First-principles data

crystal & symmetry & case & functional & remark & result \\
\hline
GaIn$_{2}$Mg$_{4}$ & No. 71 & - & DFT (r2SCAN) & - & real part of the relative permittivity at 633 nm -29; imaginary part of the dielectric function at 633 nm 35 \\
C$_{9}$H$_{18}$N$_{2}$O$_{2}$ & No. 2 & - & r2SCAN+rVV10 & - & H–N nearest-neighbor distance 1.02 Å; C–H nearest-neighbor distance 1.09 Å; C–O nearest-neighbor distance 1.23 Å \\
AlInN$_{4}$Sc$_{2}$ & No. 156 & - & DFT (r2SCAN) & - & lowest zone-center optical phonon frequency (negative if imaginary) 86.46 cm-1 \\
CaCu$_{2}$O$_{14}$P$_{4}$ & No. 2 & - & DFT (r2SCAN) & - & P–O nearest-neighbor distance 1.48 Å; Cu–O nearest-neighbor distance 1.82 Å; Ca–O nearest-neighbor distance 2.25 Å \\
MgS$_{2}$Se$_{2}$Zn$_{3}$ & No. 160 & - & DD-r2SCANH & - & calculated lowest direct band-gap energy E$_{dir}$ 3.247 eV \\
C$_{6}$H$_{4}$N$_{10}$S$_{2}$Zn & No. 15 & electrons & HSE06 + SOC & - & maximum PF/τ at 300 K 4.0 ×10¹⁰ W/(m K² s); maximum PF/τ at 600 K 5.6 ×10¹⁰ W/(m K² s); maximum PF/τ at 900 K 5.0 ×10¹⁰ W/(m K² s) \\
CoGaSn & No. 139 & - & DFT (r2SCAN) & - & log-log slope of magnetic moment versus volume 7.55; bulk modulus 105 GPa \\
KTl2TmF6 & P21/c & - & DFT (r2SCAN) & 4f levels left out & calculated minimum direct energy gap 5.07 eV; calculated band gap with SOC 4.83 eV; calculated lowest direct bandgap including spin-orbit interaction 4.88 eV \\
Ba$_{2}$Cu$_{3}$NaO$_{6}$ & No. 69 & - & DFT (r2SCAN) & - & G 33.3 GPa; modulus of elasticity 87.8 GPa; lateral contraction ratio ν 0.32; volumetric mass density 5.63 g/cm3; bulk modulus 81.0 GPa; universal anisotropy 0.48 \\
MgSb$_{4}$Se$_{7}$ & No. 164 & - & r2SCAN+rVV10 & - & G 22.4 GPa; modulus of elasticity 56.1 GPa; lateral contraction ratio ν 0.25; volumetric mass density 5.63 g/cm3; bulk modulus 34.4 GPa; universal anisotropy 1.1 \\
GaInO$_{4}$Zn & No. 160 & +1.5% strain along the [1$\bar{1}$00] axis, no transverse cell relaxation & DFT-PBEsol & - & lowest zone-center optical phonon frequency (negative if imaginary) 87.03 cm-1 \\
SnSiGe2 & Pmm2 & neutral Sn-on-Si antisite (site 3 of 3), 32-atom cell, from the pure elements & AM05 & doubtful: it includes the strain energy of another functional's geometry & E$_{form}$ -0.10 eV \\